Calculated properties

Gd2SnO5 (P212121) | r2SCAN+rVV10 (remark: the magnetic order is undecided) | magnetic moment per formula unit: 0.00 μB
LaAg5 (P6/mmm) | DFT-r2SCAN | magnetic moment per formula unit: 0.00 μB
CrPd2Au6 (C2/m) | DFT-r2SCAN (remark: other calculations of this phase find no net moment) | net magnetic moment: 4.13 μB/formula unit
AgAl2O4 (P21/m) | DFT-PBEsol | net magnetic moment: 0.00 μB/formula unit